First-principles data

formula & space group & system & method & Γ_4ph/Γ_total of heat-carrying modes (300 K, BTE, ML potential) [%] & MFP below which phonons contribute 50% of κ_lat at room temperature (ML potential, BTE) [nm] \\
\hline
orthorhombic Ga3N5TiZn & C222_1 & temperature: 300 & Boltzmann equation in PET-MAD, on a structure that the potential relaxed and DFT didn't & 4 & 235.3 \\